DFT results

| Compound | Space group | Case | experimental value | Method | Remark | Result |
|---|---|---|---|---|---|---|
| Cu3TaTe2Se2 | Cmm2 | - | - | r2SCAN+rVV10 | - | crystal density 6.81 g/cc; energy relative to competing phases 2 meV/atom; cohesive energy E$_{c}$ 4.32 eV atom⁻¹ |
| ThI3Cl | C2/m, no. 12 | - | - | r2SCAN+rVV10 | - | average volume per atom 42.0 Å^3/atom |
| NH$_{4}$MnAs$_{3}$S$_{6}$ | R3 | - | - | r2SCAN and PBEsol+U | - | largest energy harvesting figure of merit e$_{31}$,f²/ε 0.54 GPa |
| cubic rubidium magnesium fluoride | - | - | - | r2SCAN | - | average volume per atom 13.4 Å^3/atom |
| YAg(CO$_{3}$)$_{2}$ | C2/c | - | - | r2SCAN | - | m$_{e}$* 0.84 m_e |
| Rb$_{2}$PdTe$_{2}$ | Immm | - | - | r2SCAN+rVV10 | - | avg. on-site spring constant k of Rb 27 N/m; avg. on-site spring constant k of Pd 133 N/m; avg. on-site spring constant k of Te 91 N/m |
| CaIrO3-type aluminum oxide | - | under 3 GPa | Al2O3 (α (sapphire), R-3c) at ambient pressure: band gap = 8.8 eV | r2SCAN | - | calculated minimum direct band gap 5.751 eV |
| K$_{2}$CuCl$_{3}$F | Amm2 | - | - | r2SCAN+rVV10 | - | hole effective mass along the b axis 1.5 m_e; m$_{h}$* (∥ c) 4.8 m_e |
| HfZrPdS6 | P1 | +2% biaxial strain in the (010) plane | - | HLE16 | - | directional harmonic mean hole mass ⟨1/m$_{h}$*⟩⁻¹ 0.831 m_e |
| CsK2Sn2Br7 | Imm2 | - | - | r2SCAN+rVV10 | - | formation energy relative to the convex hull 49 meV/atom; cohesive energy E$_{c}$ 3.06 eV atom⁻¹; crystal density 3.76 g/cc; E$_{form}$ (SOC) -1.391 eV atom⁻¹ |
| SrCu2GeSe4 | Ama2 | Se vacancy, site 4b at 0.25 0.39 0.26, in the growth that favours it most | - | r2SCAN with HSE06 band edges | further charges may be stable | defect formation energy ΔH$_{D}$,q (q = 0, E$_{F}$ = E$_{V}$) 1.24 eV |
| Sr2CaNpO6 | P21/c | - | - | r2SCAN | - | site-resolved magnetic moment (Np) 1.01 Bohr magnetons |